First-principles data

- NiNbRbS3 (space group P2_1/m): r2SCAN opaque-surface solar absorptance α_sol 71 %, visible light transmittance of a 10 nm film 52 %, spectral width of the indefinite-permittivity range 0.17 eV, interband ε2 averaged over 800–2500 nm 5.6